Task: estimate the r2SCAN+rVV10 result for Pu2SrCs3Cl9 [P-3m1, trigonal].
Answer: volume per atom 35.1 Å³/atom

Q: What does r2SCAN give for Al2Sr2SiO7 [P2_1, monoclinic]?
A: The G is 56.6 GPa, the Young's modulus (Y) is 144 GPa, the Poisson's ratio is 0.27, the volumetric mass density is 3.79 g/cm³, the B is 105 GPa and the universal elastic anisotropy (AU) is 0.17.